DFT results

Q: What does r2SCAN give for Pb6HgS6Se (R3m)?
A: The unit cell volume (hexagonal axes) is 1424 Å³ and the number of formula units Z is 3.

Q: What does r2SCAN give for tetragonal Co₃Al (I4/mmm, No. 139)?
A: The cell volume is 90.57 Å³ and the number of atoms in the cell is 8.

Task: estimate the PBE result for rhombohedral TiAlN₂ (R3m, No. 160).
Answer: cell volume (hexagonal axes, 12 atoms) 137.7 Å³

Q: What does r2SCAN give for orthorhombic TmNiGe₃ (Cmmm, No. 65)?
A: The cell volume V (Z = 4) is 349.0 Å³.

Task: estimate the r²SCAN+U result for trigonal Na₃MnGaO₃F₂ (P3m1, No. 156).
Answer: cell volume V 113.1 Å³ and number of formula units Z 1

Q: What does r2SCAN give for trigonal In₆P₄AsSb (P3m1, No. 156)?
A: The unit-cell volume (12 atoms) is 332.2 Å³.

Q: What does PBEsol give for monoclinic Sb₂AsSe (C2/m, No. 12)?
A: The cell volume (Z = 2) is 197.2 Å³.

Task: estimate the PW91 result for half-Heusler TiNiSn (F4̄3m, No. 216).
Answer: unit cell volume (Z = 4) 209.5 Å³